First-principles data

formula; symmetry; functional; transverse sound velocity v_t of the polycrystalline aggregate [km s⁻¹]; elastic Debye temperature θ_D [K]
B3As2Sb; P3m1; DFT-PBEsol; 4.404; 584.8